DFT results

MnGeI4 [C2/m] | HSE06 | max abs(m) in Mn atomic spheres 4.63 μB
hexagonal AgAu<sub>8</sub>PdSr<sub>2</sub> [P-6m2], m/n superlattice, m = 1, n = 1 | r²SCAN | volume per atom 21.0 Å3/atom
Fe3Ni [Cmmm] | GGA-PBEsol | volume per atom 10.9 Å3/atom
monoclinic barium bromate (Ba(BrO<sub>3</sub>)<sub>2</sub>) [C2/c] | r2SCAN shifted to the HSE06 gap | refractive index (589 nm, 16° from c) 1.73 | refractive index n along [010] at λ = 589 nm 1.74 | index of refraction at 589 nm along a principal axis tilted 56° from a 1.86
rhombohedral CoO<sub>6</sub>WZn<sub>2</sub> [R3] | r2SCAN+U | average spin moment per Co atom including induced moments 3 μB
monoclinic BrCl<sub>3</sub>Cr<sub>2</sub> [Pm] | HSE06 | calculated E<sub>g</sub> 3.15 eV
hexagonal AgBiCa [P6<sub>3</sub>mc], Ag interstitial | HSE06 | donor level (+/0) above E<sub>v</sub> 0.13 eV | donor level (+/0) below E<sub>c</sub> 0.00 eV
melt-quenched amorphous Sn<sub>0.54</sub>Zn<sub>0.46</sub>O<sub>x</sub> | r2SCAN+rVV10 (remark: a learned potential made the glass) | minimum thermal conductivity at 300 K (Cahill-Pohl model) 0.96 W m⁻¹ K⁻¹ | high-temperature limit of the Cahill-Pohl minimum thermal conductivity 1.1 W m⁻¹ K⁻¹ | compressional wave velocity 5.13 km s⁻¹ | shear sound velocity 2.61 km s⁻¹
tetragonal C<sub>6</sub>TiW<sub>3</sub>Zr<sub>2</sub> [P4mm], constrained to the Ta<sub>2</sub>W<sub>3</sub>TiC<sub>6</sub> lattice | LDA | calculated E<sub>g</sub> 0.00 eV
BaSeO4 [Pnma], electrons | HSE06+SOC | thermopower S with 1e+18 carriers/cm³ at 300 K -409 uV/K | thermopower S with 1e+19 carriers/cm³ at 300 K -218 uV/K | thermopower S with 1e+20 carriers/cm³ at 300 K -71 uV/K
orthorhombic B<sub>2</sub>O<sub>4</sub>Sn [Pbcn] | r²SCAN | ρ 4.20 g cm⁻³ | formation energy ΔE<sub>cp</sub> relative to the most competing phases 38 meV/atom | cohesive energy 6.02 eV per atom
monoclinic C<sub>3</sub>H<sub>7</sub>NO<sub>5</sub> [P2<sub>1</sub>/c] | r2SCAN+rVV10 | b-axis electron effective mass 2.2 m₀ | conduction-band effective mass at 2° from the normal to the (001) plane 5.0 m₀ | conduction-band effective mass at 2° from the a axis 8.0 m₀
tetragonal GdMn<sub>2</sub>O<sub>5</sub>Ra [P4/mmm] | r2SCAN+U | CIE L* 39 | colour parameter a* -2 | CIELAB b* -7 | metric chroma C*<sub>ab</sub> 7
Ba2Zn3AlGe4 [P-4m2] | r²SCAN | barium 5p occupation number per atom 6.0 | mean energy of the filled barium 5p states measured from the Fermi level -13.76 eV | zinc 3d occupation number per atom 10 | mean energy of the filled zinc 3d states measured from the Fermi level -7.65 eV | aluminum 3p occupation number per atom 2.1 | mean energy of the filled aluminum 3p states measured from the Fermi level -4.69 eV
Rb3LaU2Te6 [C2/m] | HSE06 | calculated E<sub>g</sub> 1.42 eV
tetragonal CuMg<sub>4</sub>Zn [I422] | r²SCAN | CIE L* 93 | colour parameter a* 0.00 | CIELAB b* 2 | metric chroma C*<sub>ab</sub> 2
tetragonal GaHf<sub>2</sub>Ni<sub>2</sub> [P4/mbm] | r²SCAN | density of states at the Fermi energy 0.56 per eV per atom
tetragonal Al<sub>3</sub>NbRh<sub>2</sub> [P4/mmm] | PET-OMat-S (machine-learned potential) | formation enthalpy -0.81 eV per atom
orthorhombic Mo<sub>3</sub>Pt<sub>5</sub> [Pmm2], ε_[100] = +1.2%, uniaxial | MEAM (force field) | volume per atom 14.9 Å3/atom
MoPt2 [Immm], -1.5% uniaxial strain along [100] | MEAM (force field) (remark: without LO-TO splitting) | ω<sub>max</sub>(Γ) 203 cm^-1
clinopyroxene CaFeO<sub>6</sub>Si<sub>2</sub> | revPBE (remark: of the electrons alone, at long wavelengths) | refractive index (RI) 1.95 | birefringence 0.208 [observed: refractive index = 1.71 (hedenbergite, at 589 nm, anisotropic crystal), size of the birefringence = 0.027 (hedenbergite, at 589 nm)]
trigonal PtSe<sub>2</sub>Te<sub>2</sub>Zr [P-3m1], Bi substitutional on Pt, 1 of 4 replaced | r2SCAN+rVV10 | unit-cell parameter a 3.903 Å | lattice parameter c 12.59 Å | ⟨d<sub>NN</sub>⟩ (dopant site, 6-fold coordination) 2.965 Å | relative change in volume per atom 5.069 %
orthorhombic AlNOZn [Pca2<sub>1</sub>] | r²SCAN | net magnetization 0.00 μB per atom
tetragonal AsCd<sub>2</sub>I [I-42d], pressurized to 1 GPa | GGA-PBEsol | lowest zone-centre optic mode frequency (negative when imaginary) 24.79 cm^-1
SrCu2Zn5 [Immm] | r²SCAN | abs(C<sub>Q</sub>) for Cu 3.06 MHz | highest nuclear quadrupole resonance frequency of copper 1.59 MHz
monoclinic SSb<sub>6</sub>Te<sub>8</sub> [Cm], ultrathin sheet, layer count 2 | r2SCAN+D3(BJ) (remark: doubtful) | surface electron affinity 4.53 eV
monoclinic Hf<sub>3</sub>Mn<sub>2</sub>S<sub>8</sub> [C2/m] | r²SCAN | shortest Mn–S distance 2.42 Å | shortest Hf–S distance 2.48 Å
monoclinic STPP (Na<sub>5</sub>P<sub>3</sub>O<sub>10</sub>) [C2/c] | r²SCAN | average partial charge on sodium by Bader partitioning 0.90 e | average partial charge on phosphorus by Bader partitioning 3.84 e | average partial charge on oxygen by Bader partitioning -1.60 e
rhombohedral SeTeY<sub>2</sub> [R3m] | r2SCAN+rVV10 | yttrium 4d occupation number per atom 2.2 | tellurium 5s occupation number per atom 1.6 | mean energy of the filled tellurium 5s states measured from the Fermi level -12.61 eV | tellurium 5p occupation number per atom 4.5 | mean energy of the filled tellurium 5p states measured from the Fermi level -4.20 eV | selenium 4p occupation number per atom 4.5
triclinic Ge<sub>4</sub>S<sub>3</sub>Se [P-1] | r2SCAN+rVV10 and r2SCAN | main Raman peak position 192 cm^-1 | percentage contribution of the strongest mode to the total integrated Raman intensity 26 | differential Raman cross section per unit volume of the strongest line 13000 ×10⁻⁹ per cm per sr | total Raman scattering efficiency 50000 ×10⁻⁹ per cm per sr | average electronic permittivity ε<sub>el</sub> 11.21
monoclinic K<sub>2</sub>Li<sub>2</sub>S<sub>4</sub>Zr [C2/m] | r2SCAN shifted to the HSE06 gap | c-axis refractive index at 589 nm 2.31 | n(589 nm) for E ⊥ bc 2.44 | refractive index n along [010] at λ = 589 nm 2.56
monoclinic palladium selenite (PdSeO<sub>3</sub>) [P2<sub>1</sub>/m], small electron polaron | r2SCAN+rVV10 | E<sub>ST</sub> 0.21 eV | level position below the CBM 0.74 eV | distortion energy E<sub>dist</sub> 0.53 eV | activation energy for hopping 0.15 eV